Computed values

Mg2Ir3Zn3 (Amm2), (010)-oriented surface, thickness t = 11.8 Å by DFT (LDA) => theoretical E_g 0.00 eV
Bi2P4O13 (C2/c) by DFT-r2SCAN => stiffness coefficient c11 111 GPa, stiffness coefficient c12 11.0 GPa, stiffness coefficient c13 23.0 GPa, stiffness coefficient c22 129 GPa, stiffness coefficient c23 27.2 GPa, stiffness coefficient c33 118 GPa